| Compound | Symmetry | Theory | Remark | Result |
|---|---|---|---|---|
| Ca2Cu5N3 | Pmm2 | r2SCAN meta-GGA | - | total spin moment 0.00 μB/formula unit |
| BaSrCo3O5 | Imm2 | HSE06 hybrid DFT | another spin order may be lower | total spin moment 7.0 μB per formula unit |
| NaLi4 | I4/m | GGA-PBE | - | total magnetic moment per formula unit 0.00 μB |
| CuScAsCl | R3m | PBE+D3(BJ) | another spin order may be lower | total magnetic moment per formula unit 0.55 μ_B |
| TaOI2 | C2/m | r²SCAN+rVV10 | - | magnetic moment 0.00 μB per formula unit |
| LiEuSn | P-6m2 | r2SCAN meta-GGA | the magnetic order is undecided | magnetic moment 0.00 μB per formula unit |
| K2Pd6Si | Fm-3m | r2SCAN meta-GGA | - | total spin moment 0.00 μB/formula unit |
| MgFeCr4O8 | F-43m | r²SCAN+U | the magnetic order is undecided | total spin moment per formula unit 2.00 μB |